Computed values

r²SCAN+rVV10 predicts that RbLa2AgTe4 (Cmcm) has an average volume per atom of 36 Å³ per atom.

HISS gives Al1 In4 P1 Sb4 (R3m, No. 160) an average volume per atom of 31 Å³ per atom.

SCAN+rVV10 predicts that Hg2 Mg1 Te3 (P-3m1, No. 164) has an average volume per atom of 27 Å³ per atom.

GGA-PBEsol predicts that ScLaAl2O6 (P-3m1) has an average volume per atom of 12 Å³ per atom.